Computed values

At the r2SCAN+rVV10 level, CsAg2Sb (R-3m) shows a calculated band gap of 0.00 eV.
According to DFT-HSE06, CsCrP2Se4S3 (C2, #5) has a calculated band gap of 2.67 eV.
According to evGW0@r2SCAN, Ag2In2SeS3 (C2, #5) (biaxially strained by +0.5% in the (001) plane) has a calculated band gap of 1.17 eV.
At the DFT-HSE06 level, DyCu2InO4 (P-3m1, #164) (remark: 4f levels left out) shows a calculated band gap of 1.90 eV.
At the DFT-HSE06 level, BaGe2Sn3 (P6/mmm, #191) shows a calculated band gap of 0.00 eV.
According to DFT-r2SCAN, TlErMo2O8 (P-3m1, #164) (remark: 4f levels left out) has a calculated band gap of 4.22 eV.
According to DSH+SOC, LuTaN2O (Ima2, #46) (in the unit cell of LaTaN2O) has a calculated band gap of 2.62 eV.
According to HISS, Gd2O2Te (I4/mmm) has a calculated band gap of 1.98 eV.
At the DFT-HSE06 level, a (110) film of Cs2CrF6 (about 13 Å thick, with Br for the outermost F) shows a calculated band gap of 0.00 eV.
At the DFT-HSE06 level, SiB2O5 (Pna21, #33) shows a calculated band gap of 8.30 eV.
According to evGW@r2SCAN, CuNCO (P21/m, #11) (biaxially strained by +0.75% in the (001) plane) has a calculated band gap of 5.61 eV.
At the DFT-HSE06 level, Ni2Mn3Fe(PO4)6 (P1, #1) shows a calculated band gap of 2.07 eV.
According to DFT-r2SCAN, Hf2Nb5Co (P4/mmm, #123) has a calculated band gap of 0.00 eV.
According to r2SCAN+D3(BJ), PNO2F6 (Cmmm, #65) (external pressure of 0.5 GPa) has a calculated band gap of 3.77 eV.
At the DFT-r2SCAN level, RbLi6SbO6 (R-3m, #166) shows a calculated band gap of 4.15 eV.
At the DFT-HSE06 level, CeNi2Sn (Pmma, #51) shows a calculated band gap of 0.00 eV.